{"formula": "O6Si2Sn", "sg": "C2, #5", "xc": "DFT-r2SCAN", "unit cell volume [Å³]": 252.3, "number of formula units Z": 2}
{"formula": "InGa2AlSbAs3", "sg": "Amm2", "xc": "DFT-PBEsol", "unit cell volume (16 atoms) [Å³]": 408.8}
{"formula": "indium(II) telluride (InTe)", "sg": "P63/mmc, #194", "xc": "DFT (LDA)", "conventional cell volume [Å³]": 270.6, "number of atoms in the cell": 8, "volume per atom [Å³]": 33.83}
{"formula": "BaF6PbSr", "sg": "P3m1, #156", "xc": "SevenNet-0 (machine-learned potential)", "cell volume [Å³]": 166.3, "number of atoms in the cell": 9}
{"formula": "AuFeIr6", "sg": "P4/mmm, #123", "xc": "DFT-PBE", "unit cell volume [Å³]": 116.9, "number of formula units Z": 1}
{"formula": "MoP2V", "sg": "P-6m2, #187", "xc": "DFT-PBEsol", "unit-cell volume [Å³]": 54.12, "number of atoms in the cell": 4}
{"formula": "Ca2GdRuO6", "sg": "C2/m", "xc": "DFT-r2SCAN", "unit cell volume [Å³]": 263.6, "number of atoms in the cell": 20}
{"formula": "L12 AlCu3", "xc": "DFT-r2SCAN", "unit cell volume (4 atoms) [Å³]": 48.34, "volume per atom [Å³]": 12.08}
{"formula": "I5Li3Tl2", "sg": "C2/m, #12", "xc": "DFT-HSE06", "conventional cell volume (Z = 2) [Å³]": 700.4, "volume per atom [Å³]": 35.02}
{"formula": "manganese monophosphide (MnP)", "sg": "Cmcm, #63", "xc": "r²SCAN+rVV10", "volume of the unit cell [Å³]": 89.95, "number of atoms in the cell": 8}
{"formula": "m-B3Ni4", "xc": "CHGNet 0.3.0 (machine-learned potential)", "unit cell volume [Å³]": 238.7, "number of atoms in the cell": 28, "volume per atom [Å³]": 8.524}
{"formula": "InIrSc", "sg": "P-62m, #189", "xc": "DFT-r2SCAN", "unit-cell volume [Å³]": 167.4, "number of formula units Z": 3}
{"formula": "C3NbTaV", "sg": "Imm2, #44", "xc": "DFT-PBEsol", "volume of the unit cell [Å³]": 123.9, "number of atoms in the cell": 12}
{"formula": "BaSrPt", "sg": "R-3m", "xc": "rev-vdW-DF2", "volume of the conventional unit cell (hexagonal axes, 18 atoms) [Å³]": 726.8}
{"formula": "osmium trioxide difluoride (OsO3F2)", "sg": "P21/c, #14", "xc": "r²SCAN+rVV10", "cell volume [Å³]": 304.8, "number of atoms in the cell": 24}
{"formula": "Ag2Rb2SnTe4", "sg": "Fmm2, #42", "xc": "DFT-HSE06", "unit cell volume (Z = 4) [Å³]": 1263}
{"formula": "MgHfIrZn", "sg": "F-43m", "xc": "DFT-PBEsol", "unit cell volume (Z = 4) [Å³]": 260.6}
{"formula": "Cd3ZnSe2Te2", "sg": "R3m", "xc": "PBEsol0", "unit cell volume (hexagonal axes, 24 atoms) [Å³]": 703.3}
{"formula": "Ba2O6RuSn", "sg": "C2/m, #12", "xc": "DFT-PBE", "volume of the unit cell [Å³]": 287.0, "number of atoms in the cell": 20}
{"formula": "AsClSr2", "sg": "R-3m, #166", "xc": "DFT-PBEsol", "cell volume (hexagonal axes) [Å³]": 362.3, "number of formula units Z": 3}
{"formula": "InLuN2", "sg": "P4/mmm, #123", "xc": "DFT-PBEsol", "cell volume V [Å³]": 51.63, "number of formula units Z": 1}
{"formula": "AgRhS2", "sg": "R-3m, #166", "xc": "DFT-HSE06", "unit cell volume (hexagonal axes, Z = 3) [Å³]": 232.1}
{"formula": "Ag4Al7", "sg": "P1, #1", "xc": "DFT-r2SCAN", "cell volume (Z = 1) [Å³]": 180.8, "volume per atom [Å³]": 16.44}
{"formula": "Cd2CsHg2La", "sg": "P-3m1, #164", "xc": "DFT-r2SCAN", "unit-cell volume (6 atoms) [Å³]": 203.8}
{"formula": "AlAu2Pd3", "sg": "Cmmm, #65", "xc": "DFT-r2SCAN", "cell volume V [Å³]": 373.3, "number of formula units Z": 4}
{"formula": "rocksaline MgN2W", "xc": "DFT-PBEsol", "conventional cell volume (Z = 2) [Å³]": 77.09, "volume per atom [Å³]": 9.637}
{"formula": "zirconium orthogermanate (ZrGeO4)", "sg": "Cmmm, #65", "xc": "DFT-PBEsol", "cell volume (12 atoms) [Å³]": 133.6}
{"formula": "GeHf3Si2Ti3", "sg": "P-62m, #189", "xc": "DFT (LDA)", "cell volume V (9 atoms) [Å³]": 148.7}
{"formula": "CNbSnW", "sg": "P-6m2, #187", "xc": "DFT-HSE06", "conventional cell volume [Å³]": 121.2, "number of formula units Z": 2}
{"formula": "Cs2LuO2F", "sg": "Cmcm", "xc": "HSEsol", "conventional cell volume [Å³]": 525.1, "number of formula units Z": 4}
{"formula": "C11b tungsten silicide", "xc": "DFT-r2SCAN", "cell volume V [Å³]": 80.52, "number of atoms in the cell": 6}
{"formula": "HgLiNaSe4Si", "sg": "I-4, #82", "xc": "HISS", "unit cell volume (Z = 2) [Å³]": 412.5}